When Ca$_{2}$HfZrN$_{4}$ (P2/m, no. 10) is calculated with HSE06 hybrid DFT, the calculated electronic band gap is 1.41 eV.
When Ca2HfTiO6 (I4/m) (at 6 GPa) is calculated with HSE06 hybrid DFT, the calculated electronic band gap is 4.69 eV.
We ran r2SCAN+rVV10 on amorphous Al–Si–O (31.2 at.% Al, 7.3 at.% Si and 61.5 at.% O) (remark: a learned potential made the glass) and found that its average Born effective charge of Al is 2.77 e, its average Born effective charge of O is -1.79 e and its average Born effective charge of Si is 3.17 e.
We ran DFT (PBEsol) on Cd$_{4}$S$_{2}$SeTe (R3m, no. 160) and found that its lowest q = 0 optical phonon frequency ν$_{opt}$ (minus sign if imaginary) is 23.97 cm^-1.
We ran r2SCAN meta-GGA on CsNa$_{2}$Ge$_{2}$Cl$_{7}$ (Fmm2, no. 42) and found that its magnetization M is 0.00 μ_B/atom.
When NaLiSiAs$_{2}$ (C2/m, no. 12) is calculated with r2SCAN meta-GGA, the DOS effective mass m$_{d}$* of the conduction band is 0.25 m_e, the effective density of states in the conduction band at 300 K is 3.2e+18 cm⁻³, the energy separation to the next conduction band is 0.46 eV, the hole eff. mass is 0.62 m_e, the hole DOS mass m$_{dh}$ is 1.9 m_e and the effective valence band density of states (300 K) is 6.4e+19 cm⁻³.
We ran r2SCAN+rVV10 on Y$_{4}$SbPTe$_{2}$ (P2/m, no. 10) and found that its stiffness coefficient c$_{11}$ is 128 GPa, its stiffness coefficient c$_{12}$ is 36.5 GPa, its stiffness coefficient c$_{13}$ is 51.1 GPa, its stiffness coefficient c$_{22}$ is 128 GPa, its stiffness coefficient c$_{23}$ is 49.5 GPa and its stiffness coefficient c$_{33}$ is 110 GPa.
When Cd$_{2}$Ge$_{2}$As$_{3}$P (C2, no. 5) is calculated with perturbation theory (r2SCAN), the AMSET input high-frequency relative permittivity is 13.2.
We ran r2SCAN + SOC on Zr$_{4}$V$_{4}$Ni$_{3}$Ru (Amm2, no. 38) and found that its spin part of the magnetisation is 0.20 T.
We ran HSE06 + SOC on the In$_{0.1875}$Al$_{0.8125}$P$_{0.875}$Sb$_{0.125}$/GaAs heterojunction, pseudomorphic on GaAs(001) and found that its ΔE$_{c}$ (GaAs relative to In$_{0.1875}$Al$_{0.8125}$P$_{0.875}$Sb$_{0.125}$) is 0.047 eV, its ΔE$_{v}$ (In$_{0.1875}$Al$_{0.8125}$P$_{0.875}$Sb$_{0.125}$ relative to GaAs) is -0.536 eV, its calculated energy gap of In$_{0.1875}$Al$_{0.8125}$P$_{0.875}$Sb$_{0.125}$ is 1.794 eV and its calculated energy gap of GaAs is 1.304 eV.
When Ba$_{2}$ZnTaO$_{6}$ (Fm-3m, no. 225) is calculated with r2SCAN+rVV10, from the Fermi surface, the average unscreened plasma frequency is 2.35 eV.
When SrSeF$_{6}$ (C2/m, no. 12) is calculated with HSE06 hybrid DFT, the calculated electronic band gap is 5.98 eV.
We ran r2SCAN meta-GGA on Na3As-type Na$_{3}$P and found that its dimensionless Fröhlich coupling strength for electrons is 0.606, its binding energy of the electron polaron is 18 meV, its conduction-band polaron mass is 0.16 m_e, its Fröhlich electron-phonon coupling parameter for holes is 2.17, its binding energy E$_{pol}$ of a hole polaron is 66 meV and its hole polaron effective mass is 4.5 m_e.
We ran DFT (PBEsol) on Ta$_{3}$Ru$_{2}$ (P4/m, no. 83) and found that its V/N is 15.8 A^3/atom.
We ran r2SCAN meta-GGA on Ti$_{2}$Ga$_{3}$ (Fdd2, no. 43) and found that its real part of the relative permittivity at 633 nm is 1.2 and its imaginary part of the dielectric function at 633 nm is 20.
We ran r2SCAN+rVV10 on RbLiCd2Cl6 (C2/c) and found that its V/N is 29.3 A^3/atom.